DFT results

tetragonal AlN$_{2}$Y (I4$_{1}$/amd, no. 141) / PBE / volume of the conventional unit cell 192.6 Å³ / number of atoms in the cell 16
TlLa4Cl5 (C2/m) / r²SCAN+rVV10 / cell volume (20 atoms) 612.0 Å³ / volume per atom 30.60 Å³
alpha-copper indium diselenide / revPBE+D3 / cell volume (16 atoms) 385.3 Å³
wurtzite aluminum nitride (P6$_{3}$mc, no. 186) / PET-OMat-S (machine-learned potential) / volume of the unit cell 42.53 Å³ / number of formula units Z 2
rhombohedral Ba$_{2}$N (dibarium nitride) (R-3m, no. 166) / r²SCAN / conventional cell volume (hexagonal axes, 9 atoms) 320.1 Å³
tetragonal AgO$_{2}$Sr (P4/mmm, no. 123) / LDA / unit-cell volume (Z = 1) 56.05 Å³
tetragonal IrNiZr$_{4}$ (I422, no. 97) / r²SCAN / volume of the unit cell (12 atoms) 230.8 Å³ / volume per atom 19.23 Å³
hexagonal GeHg$_{2}$Na$_{2}$Sn (P-6m2, no. 187) / r²SCAN+SOC / unit cell volume 141.3 Å³ / number of formula units Z 1
monoclinic In$_{2}$SeTe (Cm, no. 8) / MACE-MPA-0+D3(BJ) (machine-learned potential) / cell volume 520.4 Å³ / number of formula units Z 4
tetragonal InNi$_{2}$Ti$_{2}$ (P4/mbm, no. 127) / r²SCAN+rVV10 / volume of the unit cell (10 atoms) 145.9 Å³
C11b Cr2Al (I4/mmm) / PET-OMat-S (machine-learned potential) / volume of the unit cell 77.17 Å³ / number of formula units Z 2 / volume per atom 12.86 Å³
β-gold monoselenide / r²SCAN / volume of the unit cell (Z = 4) 190.1 Å³
TaO (Pm-3m) / r²SCAN / unit-cell volume 74.52 Å³ / number of formula units Z 3
monoclinic Al$_{4}$CuInSe$_{8}$ (C2, no. 5) / r²SCAN / unit cell volume 693.8 Å³ / number of atoms in the cell 28
trigonal Br$_{2}$KTl (P-3m1, no. 164) / PET-OMat-S (machine-learned potential) / unit-cell volume 153.7 Å³ / number of formula units Z 1
hexagonal InO$_{3}$Sc (P6$_{3}$/mmc, no. 194) / r²SCAN / unit cell volume (10 atoms) 128.0 Å³